orthorhombic PdZr<sub>6</sub>C<sub>4</sub> (Cmcm) / r2SCAN / ⟨q<sub>Bader</sub>⟩(Zr): 1.74 e / ⟨q<sub>Bader</sub>⟩(Pd): -2.02 e / ⟨q<sub>Bader</sub>⟩(C): -2.11 e
monoclinic Mo<sub>2</sub>InLiO<sub>8</sub> (C2/c) / r2SCAN / computed volume deformation potential of the minimum direct band gap: -0.75 eV / bulk modulus B: 121 GPa
monoclinic Rh<sub>2</sub>Ba<sub>8</sub>O (C2/m) / r2SCAN+rVV10 / shear modulus μ: 5.6 GPa / E: 14.9 GPa / Poisson coefficient: 0.33 / ρ: 4.60 g/cm^3 / bulk modulus B: 14.5 GPa / A<sub>U</sub>: 4.3
Tl2HfTe3O12 (R-3m) / HSE06 / computed smallest valence-to-conduction band separation at the same k-point: 4.06 eV / computed fundamental gap including spin–orbit effects: 3.54 eV / computed direct gap E<sub>g</sub>,dir with spin-orbit coupling included: 4.06 eV
orthorhombic GaZn<sub>5</sub>Ag<sub>6</sub> (Cmmm) / r2SCAN (remark: metallic, and in good metals electrons carry most of the heat) / B/G: 4.34 / longitudinal sound velocity: 3.86 km s⁻¹ / shear sound velocity: 1.62 km s⁻¹ / average sound velocity: 1.83 km s⁻¹ / θ<sub>Debye</sub>: 218 K / theoretical minimum κ<sub>L</sub>: 0.63 W/m-K
tetragonal Rh<sub>2</sub>RuTi<sub>3</sub> (P4/mmm) / r2SCAN / C<sub>abs</sub>/V of a small sphere in water (400–700 nm): 8.7 μm²/μm³ / C<sub>abs</sub>/V of a small sphere in water (700–1350 nm): 6.3 μm²/μm³
orthorhombic ZnLa<sub>2</sub>O<sub>4</sub> (Pnma), neutral V<sub>La</sub>, site 4c at 0.11 0.25 0.59, La-rich / r2SCAN / unrelaxed defect formation energy: 15.42 eV / change in net magnetic moment: 1 μB
In<sub>0.1875</sub>Al<sub>0.8125</sub>As<sub>0.75</sub>P<sub>0.25</sub>/In<sub>0.0625</sub>Al<sub>0.6875</sub>Ga<sub>0.25</sub>As grown on GaAs(001) / HSE06 + SOC / conduction band offset of the second layer with respect to the first layer: 0.138 eV / valence band offset of the first layer with respect to the second layer: -0.169 eV / computed band gap E<sub>g</sub> of the first layer: 1.951 eV / computed band gap E<sub>g</sub> of the second layer: 1.920 eV
rhombohedral K<sub>2</sub>PbSe<sub>2</sub>O<sub>6</sub> (R-3m) / r2SCAN shifted to the HSE06 gap + SOC / ordinary refractive index at 589 nm: 1.94 / refractive index n<sub>c</sub> at 589 nm: 1.81
CaGa2Si2As2 (R-3m), wavelength: 850, thickness: 1000, diameter: 20, bias: 1, gap: HSE06, bands: hse06 / AMSET (on HSE06's bands) / electron mobility (μ<sub>e</sub>) in the PD: 344.4 cm²/Vs / μ<sub>h</sub> (photodiode): 677.9 cm²/Vs
Cmcm CsCuO(110) covered by I4<sub>1</sub>/amd TiO<sub>2</sub>(101) / r2SCAN+rVV10 with HSE06 band edges / valence band offset of the film with respect to the substrate: -2.79 eV / conduction band offset of the film with respect to the substrate: -1.38 eV
tetragonal ZnCu<sub>2</sub>Ni (P4/mmm) / r2SCAN / ⟨V<sub>Bader</sub>⟩(Ni): 11.8 Å³ / ⟨V<sub>Bader</sub>⟩(Cu): 11.5 Å³ / ⟨V<sub>Bader</sub>⟩(Zn): 11.1 Å³
hexagonal BaZnCO<sub>3</sub>F<sub>2</sub> (P6<sub>3</sub>/m), V<sub>O</sub>, in the growth that favours it most / r2SCAN with HSE06 band edges (remark: further charges may be stable) / formation energy (E<sub>F</sub> = E<sub>g</sub>/2): 2.04 eV
rhombohedral Sc<sub>4</sub>BSe<sub>3</sub> (R-3m), spin-orbit: if heavy / r2SCAN with the coupling to phonons / Sommerfeld constant from r2SCAN with any spin-orbit coupling correction included: 7.50 mJ/(mol K²)
P63/mmc GaSe(0001) on P63mc CdS(11-20) / r2SCAN+rVV10 / work of separation (WoS): 0.230 J m-2 / shortest interfacial contact distance: 3.54 Å / interface dipole: -0.314 eV
tetragonal CuPt<sub>9</sub>Y<sub>2</sub> (P4/mmm) / r2SCAN / interband part of Im ε(ω) at a photon energy of 0.5 eV: 89 / interband part of Im ε(ω) at a photon energy of 0.75 eV: 59 / interband part of Im ε(ω) at a photon energy of 1 eV: 40 / interband part of Im ε(ω) at a photon energy of 1.25 eV: 26 / interband part of Im ε(ω) at a photon energy of 1.5 eV: 23 / interband part of Im ε(ω) at a photon energy of 2 eV: 25
hexagonal Zn<sub>3</sub>Ag<sub>6</sub>La<sub>2</sub> (P-62m) / r2SCAN / bare Drude plasma energy: 3.55 eV / unscreened plasma energy (minimum over polarisation directions): 3.02 eV / lowest plasmon energy: 9.09 eV / plasmonic quality factor −ε<sub>1</sub>/ε<sub>2</sub> at 633 nm: 0.81 / total solar absorptance of an opaque surface: 32 % / VLT (10 nm film): 33 %
tetragonal RhVNbTa (P4mm) / r2SCAN / magnetic moment on the tantalum atom: -0.05 μB / magnetic moment on the niobium atom: -0.06 μB / magnetic moment on the vanadium atom: 0.43 μB
tetragonal Cu<sub>2</sub>CaO<sub>2</sub> (I4<sub>1</sub>/amd) / r2SCAN / ρ: 5.07 g/cm^3 / E<sub>compound</sub> − E<sub>competing</sub> phases: 71 meV per atom / cohesive energy (E<sub>coh</sub>): 4.65 eV atom⁻¹
Fddd TiGe2(010) on P-3m1 BaMg2P2(0001) / r2SCAN+rVV10 with HSE06 band edges (remark: this method failed a lab check: a barrier's change between two metals on one substrate) / E<sub>c</sub> − E<sub>F</sub> at the interface: 0.473 eV / E<sub>F</sub> − E<sub>v</sub> at the interface: 1.28 eV
TbScO3 (Pnma), at 600 K / r2SCAN / force from third-order IFCs as % of that from second-order IFCs at classical thermal displacements: 20 / percentage of the inverse lifetime of heat-carrying phonons due to four-phonon collisions: 26 / tunnelling contribution as a percentage of thermal conductivity: 33
monoclinic PNO<sub>2</sub>F<sub>6</sub> (C2/m), at 1 GPa / DD-PBE0 / computed smallest direct gap: 9.847 eV
orthorhombic In<sub>2</sub>Pt<sub>3</sub>As (Cmcm) / r2SCAN / principal component of the electric field gradient at the indium site: -8.97 ×10²¹ V/m² / EFG asymmetry (In): 0.42 / In quadrupolar coupling constant C<sub>Q</sub> (absolute value): 167 MHz / highest pure quadrupole resonance frequency of indium: 27.5 MHz / principal component of the electric field gradient at the arsenic site: 5.18 ×10²¹ V/m² / EFG asymmetry (As): 0.65
NiFeF4 (Pnc2) / HSE06 / largest magnitude of the magnetisation integrated over one Fe-centred atomic sphere: 3.47 μB / largest magnitude of the magnetisation integrated over one Ni-centred atomic sphere: 1.76 μB